DFT results

* rhombohedral DyRbS2 (space group R-3m), nitrogen-on-sulfur substitution, at the allowed chemical potentials that minimize its formation energy: r2SCAN+rVV10 with HSE06 band edges defect formation energy with EF halfway between the VBM and CBM 1.61 eV
* monoclinic Ni2La3 (space group C2/m): r2SCAN incompressibility 41 GPa
* gallium arsenide, copper-on-gallium substitution next to a beryllium-on-gallium substitution: r2SCAN binding energy (positive = bound) for (Be_Ga–Cu_Ga)^{-} from Be_Ga^{-} + Cu_Ga^{0} -0.12 eV, binding energy (positive = bound) for (Be_Ga–Cu_Ga)^{2-} from Be_Ga^{-} + Cu_Ga^{-} -0.29 eV, binding energy (positive = bound) for (Be_Ga–Cu_Ga)^{3-} from Be_Ga^{-} + Cu_Ga^{2-} -0.57 eV
* monoclinic BiTeSe (space group C2/m), calculated at 300 K: r2SCAN+rVV10 median phonon group velocity (heat-carrying modes, κ_max direction) 1.2 km s⁻¹, median relaxation time of heat-carrying phonons along the highest-κ direction 14 ps
* rhombohedral scandium carbodiimide (space group R-3c): r2SCAN energy separation ΔE to the next valence band 0.00 eV
* alpha-Ga4GeO8 (space group C2/m), germanium on the gallium site, Wyckoff position 4i (0.46, 0, 0.28), at the chemical potential limit that most favours the defect: r2SCAN with HSE06 band edges E_f(q = +1, EF = E_VBM) -2.88 eV, E_f(q = -1, EF = E_VBM) 4.76 eV
* La2HfCo (space group Pnma): r2SCAN C_abs/V of a small sphere in water (400–700 nm) 13 μm²/μm³, C_abs/V of a small sphere in water (700–1350 nm) 3.9 μm²/μm³
* rhombohedral Rh7Ni2Y3 (space group R-3m): r2SCAN bulk resistivity times mean free path along the axis where the product is largest 15.3 ×10⁻¹⁶ Ω m²